First-principles data

PBEsol predicts that potassium azide (P4/mmm) has a cell volume V of 68.32 Å³ and a number of formula units Z of 1.
WC predicts that LaScGeN2O2 (P3m1) has a cell volume V (7 atoms) of 108.7 Å³.